crystal; space group; system; theory; remark; ΔEf [eV]
MnFe6Ga6; Immm; neutral Ga vacancy (10-fold site), 26-atom cell, from the pure elements; DFT-r2SCAN; -; 1.52
HfTiN2; P6_3/mmc, no. 194; neutral Hf-on-Ti antisite defect, 32-atom cell, chemical potentials of the pure elements; MS-PBEl; doubtful: it includes the strain energy of another functional's geometry; -0.11
Ba3Ca3As2P4; P-62m, no. 189; neutral As self-interstitial, 36-atom cell, chemical potentials of the pure elements; DFT-HSE06; doubtful: it includes the strain energy of another functional's geometry; 1.43
SrMgIn3; I-4m2, no. 119; neutral Mg vacancy, Mg-rich limit; DFT-r2SCAN; -; 0.75
Zr2TiSn2Se10; P3m1, no. 156; neutral Zr-on-Sn antisite defect (site 1 of 2), 45-atom cell, chemical potentials of the pure elements; rVV10; -; -2.46
TiO(SO4); C2/c, no. 15; neutral O vacancy, 8f (0.22, 0.03, 0.67), under oxygen-rich growth conditions; DFT-r2SCAN; -; 2.54
Sc4Ru2GaSn; R-3m; neutral Sn vacancy, 32-atom cell, from the pure elements; DFT-PBEsol; -; 1.55
Ca3Pd2As4; C2/m, no. 12; neutral Ca vacancy (site 1 of 2), 36-atom cell, chemical potentials of the pure elements; DFT-PBEsol; doubtful; 3.42
Heusler Pd2HfSn; Fm-3m, no. 225; neutral Sn vacancy, Sn-rich limit; DFT-r2SCAN; -; 1.96
WMoSi2; P4mm, no. 99; neutral W-on-Si antisite defect (next to 2 Mo, 8 Si and 4 W), 32-atom cell, chemical potentials of the pure elements; DFT-HSE06; doubtful: it includes the strain energy of another functional's geometry; 2.91
TiMo5Pt2; P-4m2; neutral H interstitial, 32-atom cell, from the pure elements; PET-MAD-S 1.6 (machine-learned potential); -; 0.02
Zr3AlO; Cmcm; neutral O vacancy, 30-atom cell, from the pure elements; MACE-MPA-0 (machine-learned potential); -; 5.71
BaHI; P4/nmm, no. 129; neutral H vacancy, H-rich limit; r²SCAN+rVV10; -; 1.23
NaBiHf2O6; C2/m; neutral O vacancy (3-fold site), 30-atom cell, from the pure elements; DFT-PBEsol; -; 4.53
Zr6NbMoC8; C2/m, no. 12; neutral Nb-on-Zr antisite defect (site 3 of 3), 48-atom cell, chemical potentials of the pure elements; DFT-r2SCAN; -; 0.72
Au3In; Pm-3m, no. 221; neutral In-on-Au antisite defect, 32-atom supercell, Au-rich conditions; r²SCAN+SOC; -; 0.59
V6AuSi; Pm-3, no. 200; neutral Si vacancy, 32-atom cell, chemical potentials of the pure elements; SevenNet-l3i5 (machine-learned potential); -; 3.97
TaPt3S4Se4; P3m1, no. 156; neutral Pt vacancy (site 1 of 3), 36-atom cell, chemical potentials of the pure elements; rVV10; -; 3.30
Fe2(SeO3)3; P6_3/m, no. 176; neutral O vacancy, Wyckoff position 12i (0.18, 0.76, 0.57), O-rich limit; r²SCAN+U; -; 2.55
Ba2La4Sb3O2; I4/mmm, no. 139; neutral O vacancy, 33-atom cell, chemical potentials of the pure elements; DFT-r2SCAN; -; 6.70
In2Ga3As3Sb2; Cm; neutral Ga-on-In antisite, 30-atom cell, from the pure elements; MS-PBEl; doubtful: it includes the strain energy of another functional's geometry; -0.23
La2RuAgN; P4/mmm, no. 123; neutral Ag vacancy, Ag-rich limit; DFT-r2SCAN; -; 0.63
full-Heusler ZrRu2Sn; -; neutral Sn vacancy, 32-atom cell, chemical potentials of the pure elements; vdW-DF3-opt2; doubtful: it includes the strain energy of another functional's geometry; 5.16
Ir7In; Fm-3m, no. 225; neutral Ir vacancy (next to 12 Ir), 32-atom supercell, Ir-rich conditions; DFT-PBEsol; -; 2.96